DFT results

According to GGA-PBEsol, CdGeN2 (space group R3m, #160) has an elastic stiffness coefficient c33 of 297.2 GPa, an elastic stiffness coefficient c44 of 42.21 GPa, a Poisson's ratio (Hill) of 0.342, a polycrystalline longitudinal sound velocity of 5.394 km/s, a polycrystalline shear wave velocity of 2.642 km/s and a Debye temperature from elastic wave velocities of 371.2 K. At the GGA-PBE level, SrNbAsO6 (space group P312, #149) shows an elastic stiffness coefficient c33 of 107.0 GPa, an elastic stiffness coefficient c44 of 35.94 GPa, a Poisson's ratio (Hill) of 0.308, a polycrystalline longitudinal sound velocity of 5.781 km/s, a polycrystalline shear wave velocity of 3.046 km/s and a Debye temperature from elastic wave velocities of 421.0 K. At the GGA-PBEsol level, RbYS2 (space group R-3m, #166) (biaxially strained by -2% in the (0001) plane) shows an elastic stiffness coefficient c33 of 93.63 GPa, an elastic stiffness coefficient c44 of 29.71 GPa, an energy difference ΔE with respect to the unstrained lattice of 6.864 meV atom⁻¹, a direction-averaged in-plane stress σ_ip (positive for tension) of -2.093 GPa, a Poisson's ratio (Hill) of 0.255 and a polycrystalline longitudinal sound velocity of 4.880 km/s. At the r²SCAN level, ZrHfN2 (space group P-6m2, #187) shows an elastic stiffness coefficient c33 of 561.2 GPa, an elastic stiffness coefficient c44 of 115.7 GPa, an orientationally averaged unscreened plasma frequency of 4.903 eV, an intraband plasma energy for polarisation parallel to the basal plane of 3.417 eV, a c-axis Drude plasma frequency of 6.984 eV and an orientationally averaged ρλ figure of merit of 13.94 10⁻¹⁶ Ω m². According to GGA-PBEsol, NiCu2Ag (space group P4/mmm, #123) has an elastic stiffness coefficient c33 of 193.1 GPa, an elastic stiffness coefficient c44 of 86.83 GPa, a Poisson's ratio (Hill) of 0.352, a polycrystalline longitudinal sound velocity of 4.899 km/s, a polycrystalline shear wave velocity of 2.341 km/s and a Debye temperature from elastic wave velocities of 338.6 K. At the GGA-PBEsol level, In2GaN3 (space group I4/mmm) shows an elastic stiffness coefficient c33 of 290.0 GPa, an elastic stiffness coefficient c44 of 134.9 GPa, a Poisson's ratio (Hill) of 0.253, a polycrystalline longitudinal sound velocity of 6.390 km/s, a polycrystalline shear wave velocity of 3.676 km/s and a Debye temperature from elastic wave velocities of 537.1 K. At the GGA-PBEsol level, TiTaNb2N4 (space group P4mm, #99) shows an elastic stiffness coefficient c33 of 555.5 GPa, an elastic stiffness coefficient c44 of 97.25 GPa, a Poisson's ratio (Hill) of 0.308, a polycrystalline longitudinal sound velocity of 7.396 km/s, a polycrystalline shear wave velocity of 3.895 km/s and a Debye temperature from elastic wave velocities of 597.3 K. At the GGA-PBEsol level, CSi5 (space group P3m1, #156) shows an elastic stiffness coefficient c33 of 266.3 GPa and an elastic stiffness coefficient c44 of 55.32 GPa. According to GGA-PBEsol, YGaN2 (space group P3m1, #156) has an elastic stiffness coefficient c33 of 179.3 GPa, an elastic stiffness coefficient c44 of 29.99 GPa, a Poisson's ratio (Hill) of 0.369, a polycrystalline longitudinal sound velocity of 5.813 km/s, a polycrystalline shear wave velocity of 2.651 km/s and a Debye temperature from elastic wave velocities of 363.8 K. At the r²SCAN level, TiWC (space group I-4m2, #119) shows an elastic stiffness coefficient c33 of 300.8 GPa, an elastic stiffness coefficient c44 of 99.85 GPa, an orientationally averaged unscreened plasma frequency of 3.123 eV, an intraband plasma energy for polarisation parallel to the basal plane of 3.159 eV, a c-axis Drude plasma frequency of 3.048 eV and an orientationally averaged ρλ figure of merit of 16.83 10⁻¹⁶ Ω m². According to r²SCAN, HfVWC2 (space group R3m, #160) has an elastic stiffness coefficient c33 of 489.8 GPa, an elastic stiffness coefficient c44 of 145.3 GPa, an orientationally averaged unscreened plasma frequency of 4.243 eV, an intraband plasma energy for polarisation parallel to the basal plane of 4.215 eV, a c-axis Drude plasma frequency of 4.299 eV and an orientationally averaged ρλ figure of merit of 15.74 10⁻¹⁶ Ω m². At the GGA-PBEsol level, rutile MgF2 (space group P4_2/mnm, #136) (under 6 GPa) shows an elastic stiffness coefficient c33 of 231.4 GPa, an elastic stiffness coefficient c44 of 56.97 GPa and a Poisson's ratio (Hill) of 0.342. In the lab, MgF2 (P42/mnm) at ambient pressure shows a C33 of 201 GPa (single crystal), a C44 of 56.5 GPa (single crystal) and a Poisson's ratio of 0.269. At the GGA-PBEsol level, TaNbN (space group P4/nmm, #129) shows an elastic stiffness coefficient c33 of 412.2 GPa, an elastic stiffness coefficient c44 of 92.32 GPa, an orientationally averaged unscreened plasma frequency of 5.371 eV, an intraband plasma energy for polarisation parallel to the basal plane of 6.241 eV, a c-axis Drude plasma frequency of 2.942 eV and an orientationally averaged ρλ figure of merit of 9.201 10⁻¹⁶ Ω m². According to GGA-PBEsol, ScInN2 (space group R3m) has an elastic stiffness coefficient c33 of 228.2 GPa, an elastic stiffness coefficient c44 of 35.03 GPa, a Poisson's ratio (Hill) of 0.354, a polycrystalline longitudinal sound velocity of 6.201 km/s, a polycrystalline shear wave velocity of 2.946 km/s and a Debye temperature from elastic wave velocities of 402.4 K. According to GGA-PBEsol, GaAl2N3 (space group P3m1, #156) has an elastic stiffness coefficient c33 of 424.4 GPa, an elastic stiffness coefficient c44 of 98.01 GPa, a Poisson's ratio (Hill) of 0.258, a H_V (empirical estimate) of 17.26 GPa, a polycrystalline longitudinal sound velocity of 9.071 km/s and a polycrystalline shear wave velocity of 5.183 km/s. At the GGA-PBEsol level, low-temperature LaIr2Si2 shows an elastic stiffness coefficient c33 of 230.2 GPa, an elastic stiffness coefficient c44 of 115.8 GPa, a Poisson's ratio (Hill) of 0.232, a polycrystalline longitudinal sound velocity of 5.270 km/s, a polycrystalline shear wave velocity of 3.114 km/s and a Debye temperature from elastic wave velocities of 397.6 K.